C8H8F4I2N2 (space group P21/c) by r2SCAN+rVV10 => nitrogen electric field gradient (V_zz) -7.25 ×10²¹ V/m², η of the EFG at N 0.06, absolute value of eQV_zz/h at the nitrogen nucleus 3.58 MHz, highest N NQR frequency 2.74 MHz, iodine electric field gradient (V_zz) 124 ×10²¹ V/m², η of the EFG at I 0.04
Sc2TiAl3 (space group Imma) by r2SCAN => titanium electric field gradient (V_zz) -0.76 ×10²¹ V/m², η of the EFG at Ti 0.53, absolute value of eQV_zz/h at the titanium nucleus 4.53 MHz, highest Ti NQR frequency 0.942 MHz
Ba3Bi2O (space group Cmcm) by r2SCAN+rVV10 => oxygen electric field gradient (V_zz) -0.90 ×10²¹ V/m², η of the EFG at O 0.83, absolute value of eQV_zz/h at the oxygen nucleus 0.558 MHz, highest O NQR frequency 0.152 MHz
Y2Co2Ru (space group C2/c) by r2SCAN => ruthenium electric field gradient (V_zz) -3.31 ×10²¹ V/m², η of the EFG at Ru 0.57, absolute value of eQV_zz/h at the ruthenium nucleus 36.8 MHz, highest Ru NQR frequency 10.5 MHz
ScIr2Ga2 (space group P4/mbm) by r2SCAN => scandium electric field gradient (V_zz) 2.39 ×10²¹ V/m², η of the EFG at Sc 0.00, absolute value of eQV_zz/h at the scandium nucleus 12.7 MHz, highest Sc NQR frequency 2.73 MHz, gallium electric field gradient (V_zz) -3.69 ×10²¹ V/m², η of the EFG at Ga 0.92
C10H8CdClN3O2 (space group P-1) by r2SCAN+rVV10 => cadmium electric field gradient (V_zz) 5.61 ×10²¹ V/m², η of the EFG at Cd 0.65, chlorine electric field gradient (V_zz) -7.15 ×10²¹ V/m², η of the EFG at Cl 0.38, absolute value of eQV_zz/h at the chlorine nucleus 14.1 MHz, highest Cl NQR frequency 7.23 MHz
CrNi2Cu (space group P4/mmm) by r2SCAN => chromium electric field gradient (V_zz) -0.87 ×10²¹ V/m², η of the EFG at Cr 0.00, absolute value of eQV_zz/h at the chromium nucleus 3.15 MHz, highest Cr NQR frequency 1.58 MHz, nickel electric field gradient (V_zz) 1.04 ×10²¹ V/m², η of the EFG at Ni 0.00
Ba3Nb6Si4O26 (space group P-62m) by r2SCAN => barium electric field gradient (V_zz) 2.00 ×10²¹ V/m², η of the EFG at Ba 0.11, absolute value of eQV_zz/h at the barium nucleus 11.4 MHz, highest Ba NQR frequency 5.73 MHz, niobium electric field gradient (V_zz) -6.56 ×10²¹ V/m², η of the EFG at Nb 0.05
In2SnTe4 (space group P-42m) by r2SCAN+rVV10 => tellurium electric field gradient (V_zz) -27.3 ×10²¹ V/m², η of the EFG at Te 0.40
TlInICl (space group R3m) by r2SCAN+rVV10 => thallium electric field gradient (V_zz) -4.98 ×10²¹ V/m², η of the EFG at Tl 0.00, indium electric field gradient (V_zz) -0.98 ×10²¹ V/m², η of the EFG at In 0.00, absolute value of eQV_zz/h at the indium nucleus 18.3 MHz, highest In NQR frequency 3.04 MHz
MgFe3B2 (space group P6422) by r2SCAN => magnesium electric field gradient (V_zz) -1.61 ×10²¹ V/m², η of the EFG at Mg 0.09, absolute value of eQV_zz/h at the magnesium nucleus 7.72 MHz, highest Mg NQR frequency 2.31 MHz, boron electric field gradient (V_zz) 0.89 ×10²¹ V/m², η of the EFG at B 0.52
YIr3Ge2 (space group P6/mmm) by r2SCAN => yttrium electric field gradient (V_zz) 0.73 ×10²¹ V/m², η of the EFG at Y 0.00, germanium electric field gradient (V_zz) -8.75 ×10²¹ V/m², η of the EFG at Ge 0.00, absolute value of eQV_zz/h at the germanium nucleus 41.5 MHz, highest Ge NQR frequency 6.91 MHz
Ir2SnSb (space group Pmc21) by r2SCAN => tin electric field gradient (V_zz) 10.7 ×10²¹ V/m², η of the EFG at Sn 0.55, antimony electric field gradient (V_zz) -9.71 ×10²¹ V/m², η of the EFG at Sb 0.81, absolute value of eQV_zz/h at the antimony nucleus 128 MHz, highest Sb NQR frequency 34.8 MHz
BaRuZnGa2 (space group P4/mmm) by r2SCAN => barium electric field gradient (V_zz) 0.99 ×10²¹ V/m², η of the EFG at Ba 0.00, absolute value of eQV_zz/h at the barium nucleus 5.62 MHz, highest Ba NQR frequency 2.81 MHz, ruthenium electric field gradient (V_zz) -1.37 ×10²¹ V/m², η of the EFG at Ru 0.00
Mo3SCl7 (space group P3m1) by r2SCAN+U+rVV10 => molybdenum electric field gradient (V_zz) 1.34 ×10²¹ V/m², η of the EFG at Mo 0.52, absolute value of eQV_zz/h at the molybdenum nucleus 0.711 MHz, highest Mo NQR frequency 0.204 MHz, sulfur electric field gradient (V_zz) -4.08 ×10²¹ V/m², η of the EFG at S 0.14
Cs2PbGeBr6 (space group Fm-3m) by r2SCAN+rVV10 => cesium electric field gradient (V_zz) 0.00 ×10²¹ V/m², lead electric field gradient (V_zz) 0.00 ×10²¹ V/m², germanium electric field gradient (V_zz) 0.00 ×10²¹ V/m², bromine electric field gradient (V_zz) 24.3 ×10²¹ V/m², η of the EFG at Br 0.00, absolute value of eQV_zz/h at the bromine nucleus 181 MHz
KNaNbCl6 (space group P-31c) by r2SCAN+rVV10 => potassium electric field gradient (V_zz) -0.37 ×10²¹ V/m², η of the EFG at K 0.69, absolute value of eQV_zz/h at the potassium nucleus 0.540 MHz, highest K NQR frequency 0.291 MHz, sodium electric field gradient (V_zz) 0.27 ×10²¹ V/m², η of the EFG at Na 0.23
LaFe3Al2 (space group P6/mmm) by r2SCAN => lanthanum electric field gradient (V_zz) -3.26 ×10²¹ V/m², η of the EFG at La 0.00, absolute value of eQV_zz/h at the lanthanum nucleus 16.2 MHz, highest La NQR frequency 3.48 MHz, iron electric field gradient (V_zz) -5.91 ×10²¹ V/m², η of the EFG at Fe 0.54
BiB2O4(OH) (space group P31) by r2SCAN => bismuth electric field gradient (V_zz) -32.5 ×10²¹ V/m², η of the EFG at Bi 0.50, absolute value of eQV_zz/h at the bismuth nucleus 331 MHz, highest Bi NQR frequency 54.1 MHz, hydrogen electric field gradient (V_zz) 3.65 ×10²¹ V/m², η of the EFG at H 0.09
Ca2Pt4ZnGe3 (space group P-4m2) by r2SCAN => calcium electric field gradient (V_zz) 0.94 ×10²¹ V/m², η of the EFG at Ca 0.07, absolute value of eQV_zz/h at the calcium nucleus 0.931 MHz, highest Ca NQR frequency 0.199 MHz, zinc electric field gradient (V_zz) 1.04 ×10²¹ V/m², η of the EFG at Zn 0.00
C10H7F2N3O (space group P-1) by r2SCAN+rVV10 => oxygen electric field gradient (V_zz) -17.4 ×10²¹ V/m², η of the EFG at O 0.21, absolute value of eQV_zz/h at the oxygen nucleus 10.8 MHz, highest O NQR frequency 3.21 MHz
C6H14Cl5MoN2O2 (space group P-1) by r2SCAN+rVV10 => molybdenum electric field gradient (V_zz) 1.23 ×10²¹ V/m², η of the EFG at Mo 0.85, absolute value of eQV_zz/h at the molybdenum nucleus 0.652 MHz, highest Mo NQR frequency 0.177 MHz
K8CaPo6 (space group I-42m) by r2SCAN+rVV10 => potassium electric field gradient (V_zz) 0.84 ×10²¹ V/m², η of the EFG at K 0.80, absolute value of eQV_zz/h at the potassium nucleus 1.23 MHz, highest K NQR frequency 0.677 MHz, calcium electric field gradient (V_zz) 2.16 ×10²¹ V/m², η of the EFG at Ca 0.00
Rb2GeCl5F (space group I4mm) by r2SCAN+rVV10 => rubidium electric field gradient (V_zz) 1.63 ×10²¹ V/m², η of the EFG at Rb 0.16, absolute value of eQV_zz/h at the rubidium nucleus 5.26 MHz, highest Rb NQR frequency 2.64 MHz, germanium electric field gradient (V_zz) -3.21 ×10²¹ V/m², η of the EFG at Ge 0.00